Calculated properties

| Formula | Space group | Functional | Spin magnetic moment μS on the vanadium atom [Bohr magnetons] |
|---|---|---|---|
| Sr2(VO)3(SeO3)5 | No. 62 | BLYP | 0.67 |